First-principles data

At the r2SCAN+rVV10 level, rhombohedral Sb4Te3 (R-3m) shows a ρ_calc of 6.41 g/cm^3, a signed distance to the hull of all other phases (positive above) of 6 meV/atom, a cohesive energy of 2.76 eV per atom and a Fermi-level density of states of 0.03 per eV per atom.

According to r²SCAN, the 121Sb Mössbauer parameters of orthorhombic LaO2SbSe (Cmcm) has a chemical isomer shift of antimony with respect to InSb of -4.56 mm/s, a Sb quadrupole interaction eQV_zz of 10.31 mm/s, a Vzz(Sb) of -23.5 ×10²¹ V/m² and a quadrupole asymmetry parameter for antimony of 0.11.

According to MACE-MPA-0+D3(BJ) (machine-learned potential), C3H20N4S10 (Fmm2) (at 1 GPa) has a cell volume per atom of 13 Å^3/atom.

At the r2SCAN+rVV10 level, tetragonal AsFeK (P4/nmm) shows a mh* (ab plane) of 1.1 mₑ and a mh* (∥ c) of 18 mₑ.

According to r²SCAN, orthorhombic LaMnRu (Imma) has a size of the Mn NMR quadrupolar coupling CQ of 64.6 MHz, a max. NQR freq. (Mn) of 18.0 MHz, a Vzz(Ru) of 15.2 ×10²¹ V/m², a quadrupole asymmetry parameter for ruthenium of 0.27, a size of the Ru NMR quadrupolar coupling CQ of 169 MHz and a max. NQR freq. (Ru) of 50.0 MHz.

According to r²SCAN, rhombohedral O12Tl2W3Zr (R-3m) has an electron band mass of 1.50 mₑ.

At the r²SCAN level, orthorhombic O2Pb (Pnma) (calculated at 600 K) shows a lattice thermal conductivity κL of an individual 100 nm crystallite along the a axis of 1.9 W/m·K, a b-axis lattice thermal conductivity of a single 100 nm grain of 2.9 W/m·K and a κL along c in a single 100 nm grain of 2.5 W/m·K.

At the RPA@r2SCAN level, rock-salt CV (Fm-3m) shows a ΔEf of -0.5 eV per atom. In the lab, it shows a formation enthalpy of -0.5229 eV/atom (298 K).

According to r²SCAN, tetragonal ordered Hf0.5Ti0.5O2 (I4_1md) has an atomisation energy per atom including spin-orbit effects of 7.18 eV per atom.

At the GGA-PBEsol level, hexagonal B4HfY (P6/mmm) shows an electrical resistivity at 300 K of 8 uOhm cm.

At the r²SCAN level, BaCa2Zn2Ge2 (R-3m) shows an elastic modulus c11 of 82.2 GPa, an elastic modulus c12 of 14.0 GPa, an elastic modulus c13 of 32.1 GPa, an elastic modulus c33 of 44.9 GPa, an elastic modulus c44 of 32.8 GPa and an elastic modulus c14 of 8.1 GPa.

According to HSE, tetragonal Cu2Sn2Y (P4/nmm) (under biaxial strain of +1% in the (001) plane) has a theoretical band gap of 0.0 eV.

At the HSE level, rhombohedral As2BaCoO8 (R-3) shows a theoretical band gap of 2.8 eV.

According to r2SCAN+U, triclinic FeO4Zr (P-1) has a ρ_calc of 5.21 g/cm^3 and a signed distance to the hull of all other phases (positive above) of 91 meV/atom.

According to r2SCAN+rVV10, orthorhombic AgSnTe3Y (Cmcm) has a cell volume per atom of 29 Å^3/atom.

At the r2SCAN+rVV10 level, Fm-3m CaO(100) on F-43m GaAs(110) shows a work of separation per unit area of 0.467 J/m^2, a shortest nearest-neighbor distance across the interface of 1.92 Å and an interfacial dipole energy of -1.80 eV.

According to r²SCAN, orthorhombic NiPd2Te2 (Ibam) has a theoretical fundamental gap including spin–orbit effects of 0.00 eV.

At the r2SCAN+rVV10 with HSE06 band edges level, H_i in tetragonal ordered CdTe0.5Se0.5 (P-4m2) (in the growth limit that most favours this defect) shows a formation energy (EF = Eg/2) of 1.44 eV.

At the r²SCAN level, triclinic Al2O12Se4Sr (P-1) shows an energy above the convex hull of 0.0 meV/atom, a cohesive energy of 4.61 eV per atom and a ρ_calc of 4.28 g/cm^3.

At the r²SCAN level, rhombohedral Fe3HfSb2Ti (R3m) (in the HfTiFe3As2 lattice) shows a theoretical band gap of 1.0 eV.

At the PET-MAD-S 1.6 (machine-learned potential) level, trigonal C2SiTi (P3m1) (under uniaxial strain of -2% in the [0001] direction) shows a strain energy Es of 2.538 meV/atom and a σ (uniaxial, tension positive) of -3.264 GPa.

At the HSE level, YAsO4 (P21/c) shows a theoretical Eg^dir of 6.15 eV and a theoretical fundamental gap including spin–orbit effects of 6.13 eV.

At the r2SCAN+rVV10 on a learned potential's paths level, Cl diffusion via vacancies in orthorhombic Cl4GaNa (P2_12_12_1) (ion charge: -1, path: the easiest) shows an activation energy for migration of 0.55 eV.

At the MACE-MPA-0 (machine-learned potential) level, In3GaS6 (R3) shows an arithmetic mean of the Voigt and Reuss shear moduli of 21.21 GPa, an isotropic Young's modulus in the Voigt–Reuss–Hill (VRH) scheme of 58.26 GPa, a c11 of 118.5 GPa, a c12 of 73.96 GPa, a c13 of 48.61 GPa and a c33 of 114.2 GPa.